Crystal  Space group  Functional  Result
triclinic K8Cr4UO18(NO3)2  P-1  r2SCAN  stiffness matrix element C24 2.5 GPa; stiffness matrix element C25 1.2 GPa; stiffness matrix element C26 -3.3 GPa; stiffness matrix element C34 0.3 GPa; stiffness matrix element C35 -7.0 GPa; stiffness matrix element C36 -3.4 GPa
Sc4AuGa3  P4/mmm  r2SCAN  stiffness matrix element C11 113 GPa; stiffness matrix element C12 81.7 GPa; stiffness matrix element C13 77.5 GPa; stiffness matrix element C33 114 GPa; stiffness matrix element C44 65.0 GPa; stiffness matrix element C66 59.3 GPa
orthorhombic Y3Ag3Ga8  Immm  r2SCAN  stiffness matrix element C44 60.7 GPa; stiffness matrix element C55 46.8 GPa; stiffness matrix element C66 69.2 GPa
monoclinic YSc3Zr2N6  C2/m  r2SCAN  stiffness matrix element C11 433 GPa; stiffness matrix element C12 108 GPa; stiffness matrix element C13 108 GPa; stiffness matrix element C22 437 GPa; stiffness matrix element C23 114 GPa; stiffness matrix element C33 434 GPa
orthorhombic LiIr3  Imm2  r2SCAN  stiffness matrix element C44 93.1 GPa; stiffness matrix element C55 138 GPa; stiffness matrix element C66 88.6 GPa
hexagonal Ti6CoAs2  P-62m  r2SCAN  stiffness matrix element C11 266 GPa; stiffness matrix element C12 107 GPa; stiffness matrix element C13 92.1 GPa; stiffness matrix element C33 211 GPa; stiffness matrix element C44 103 GPa
InGa  P21/m  r2SCAN  stiffness matrix element C46 6.4 GPa
Na6Sn2S7  C2/c  r2SCAN  stiffness matrix element C44 13.5 GPa; stiffness matrix element C55 15.2 GPa; stiffness matrix element C66 7.1 GPa; stiffness matrix element C15 -3.6 GPa; stiffness matrix element C25 -2.3 GPa; stiffness matrix element C35 1.1 GPa
triclinic C8H12BrNO3  P1  r²SCAN+rVV10  stiffness matrix element C24 0.0 GPa; stiffness matrix element C25 0.0 GPa; stiffness matrix element C26 4.3 GPa; stiffness matrix element C34 -0.2 GPa; stiffness matrix element C35 -2.0 GPa; stiffness matrix element C36 -1.2 GPa
AgAu4  C2/m  r2SCAN  stiffness matrix element C11 189 GPa; stiffness matrix element C12 113 GPa; stiffness matrix element C13 126 GPa; stiffness matrix element C22 183 GPa; stiffness matrix element C23 129 GPa; stiffness matrix element C33 176 GPa
rhombohedral platinum(III) bromide  R-3  r²SCAN+rVV10  stiffness matrix element C15 3.0 GPa
LiSmP4O12  C2/c  r2SCAN  stiffness matrix element C11 129 GPa; stiffness matrix element C12 14.2 GPa; stiffness matrix element C13 38.6 GPa; stiffness matrix element C22 135 GPa; stiffness matrix element C23 36.4 GPa; stiffness matrix element C33 113 GPa